1. calcium lead sulfide (CaPbS<sub>2</sub>) (space group R-3m): rSCAN volume of the unit cell (hexagonal axes, Z = 3) 298.1 Å³, volume per atom 24.84 Å³
2. intermetallic CoFeNi<sub>2</sub> (space group P4mm): EAM (force field) volume of the unit cell 44.51 Å³, number of atoms in the cell 4
3. niobium tungsten silicide (NbW<sub>2</sub>Si<sub>6</sub>) (space group C222): GGA-PBEsol volume of the unit cell 245.2 Å³, number of atoms in the cell 18
4. half-Heusler TiPtSn (space group F-43m): r2SCAN+rVV10 volume of the unit cell (Z = 4) 234.7 Å³, volume per atom 19.56 Å³
5. In3AlN3Sb (space group P3m1): PET-OMat-S (machine-learned potential) volume of the unit cell 147.2 Å³, number of atoms in the cell 8
6. magnesium tin zinc oxide (MgSnZn<sub>4</sub>O<sub>6</sub>) (space group Cm): LDA volume of the unit cell (24 atoms) 291.7 Å³, volume per atom 12.15 Å³
7. intermetallic Sc<sub>4</sub>Au<sub>3</sub>In (space group R-3m): HSE volume of the unit cell (hexagonal axes) 484.9 Å³, number of formula units Z 3
8. magnesium titanium nitride (MgTi<sub>2</sub>N<sub>3</sub>) (space group P-3m1): r²SCAN volume of the unit cell 57.90 Å³, number of formula units Z 1, volume per atom 9.650 Å³
9. VCu8 (space group I4/mmm): GGA-PBEsol (remark: not the ground state) volume of the unit cell (18 atoms) 210.1 Å³, volume per atom 11.67 Å³
10. lead tin arsenide (PbSnAs<sub>2</sub>) (space group R3m): PET-OMat-S+D3(BJ) (machine-learned potential) volume of the unit cell (hexagonal axes) 405.8 Å³, number of formula units Z 3, volume per atom 33.82 Å³
11. cesium silver iodide (Cs<sub>2</sub>AgI<sub>5</sub>) (space group Fmmm): r2SCAN+rVV10 volume of the unit cell (32 atoms) 1462 Å³
12. PrCoGe (space group I41md): GGA-PBE volume of the unit cell 247.0 Å³, number of formula units Z 4, volume per atom 20.58 Å³
13. barium rhodium tantalum oxide (Ba<sub>2</sub>RhTaO<sub>6</sub>) (space group P-3m1): r²SCAN volume of the unit cell 151.0 Å³, number of atoms in the cell 10, volume per atom 15.10 Å³
14. niobium silicide (Nb<sub>10</sub>Si<sub>7</sub>) (space group P-31m): HSE volume of the unit cell (17 atoms) 268.4 Å³, volume per atom 15.79 Å³
15. silver mercury iodide (Ag<sub>2</sub>HgI<sub>4</sub>) (space group P2/m): HSE06+D3 volume of the unit cell (Z = 2) 475.0 Å³, volume per atom 33.93 Å³
16. antifluorite Rb2O (space group Fm-3m): PET-MAD-S 1.6+D3(BJ) (machine-learned potential) volume of the unit cell 301.7 Å³, number of atoms in the cell 12
17. r-TiAl<sub>2</sub>: GGA-PBEsol volume of the unit cell (Z = 8) 372.7 Å³
18. intermetallic Mo<sub>6</sub>OsPt (space group Pm-3): r²SCAN volume of the unit cell (Z = 1) 123.5 Å³
19. Pb2HgS2Cl2 (space group C2/m): r²SCAN volume of the unit cell (14 atoms) 416.2 Å³
20. sodium vanadium oxide (Na<sub>3</sub>VO<sub>4</sub>) (space group Pnma): r²SCAN volume of the unit cell (Z = 4) 395.2 Å³
21. RhCu5Al2 (space group R-3m): GGA-PBE volume of the unit cell (hexagonal axes, 24 atoms) 306.0 Å³
22. copper zinc aluminum selenide (CuZn<sub>2</sub>AlSe<sub>4</sub>) (space group I-42m): r²SCAN volume of the unit cell 354.7 Å³, number of formula units Z 2, volume per atom 22.17 Å³
23. Mn6FeCo3Ge6 (space group P312): MACE-MPA-0 (machine-learned potential) volume of the unit cell 207.0 Å³, number of atoms in the cell 16, volume per atom 12.94 Å³
24. intermetallic Zr<sub>2</sub>Au<sub>6</sub>Zn (space group C2/m): r²SCAN volume of the unit cell (Z = 2) 327.1 Å³